According to DFT-r2SCAN, cubic Na3LaO3 (Pm-3m, cubic) has a cell volume of 114.9 Å³ and a number of formula units Z of 1.
According to PET-OMat-S+D3(BJ) (machine-learned potential), AuBr (P42/ncm) has a cell volume of 217.5 Å³ and a number of atoms in the cell of 8.
According to BEEF-vdW, HfTi2Te6 (P-31c) has a cell volume of 532.5 Å³ and a number of atoms in the cell of 18.
According to DFT-PBEsol, tetragonal V5NiGe2 (I4/mcm, tetragonal) has a cell volume of 413.8 Å³ and a number of formula units Z of 4.
At the r²SCAN+rVV10 level, monoclinic Pr3Si2S8Br (C2/c, monoclinic) shows a cell volume of 1321 Å³ and a number of formula units Z of 4.
At the DFT-r2SCAN level, tetragonal Ta2Co2In (P4/mbm, tetragonal) shows a cell volume of 153.2 Å³ and a number of formula units Z of 2.
According to DFT-r2SCAN, monoclinic Ag7AuAlGeSb (Cm, monoclinic) has a cell volume (Z = 2) of 394.1 Å³.
At the DFT-PBEsol level, monoclinic Ba2PbSnSe3S (Pm, monoclinic) shows a cell volume (Z = 1) of 245.3 Å³.
According to SevenNet-0+D3(BJ) (machine-learned potential), orthorhombic Cd2ZnS3 (Imm2, orthorhombic) has a cell volume of 278.5 Å³, a number of formula units Z of 2 and a volume per atom of 23.20 Å³.
At the DFT-r2SCAN level, tetragonal Ba2HfS2Te2 (I4/mmm, tetragonal) shows a cell volume of 439.7 Å³ and a number of atoms in the cell of 14.
At the DFT (LDA) level, monoclinic Y4Te3S4 (C2/m, monoclinic) shows a cell volume (Z = 2) of 567.6 Å³.
At the DFT-r2SCAN level, monoclinic Bi7ScSb8O32 (C2, monoclinic) shows a cell volume of 1267 Å³ and a number of atoms in the cell of 96.
At the DFT-PBEsol level, cubic iron thiochromite (Fd-3m, cubic) shows a cell volume of 911.6 Å³ and a number of formula units Z of 8.
According to DFT-PBE, rhombohedral TaTi2B6 (R-3m, rhombohedral) has a cell volume (hexagonal axes) of 237.4 Å³ and a number of formula units Z of 3.
At the PET-OMat-S (machine-learned potential) level, Ag2Zn3In3 (R32) shows a cell volume (hexagonal axes) of 487.2 Å³ and a number of atoms in the cell of 24.
At the r²SCAN+rVV10 level, monoclinic Sn2Ge2Se2TeS (Pm, monoclinic) shows a cell volume of 208.9 Å³ and a number of atoms in the cell of 8.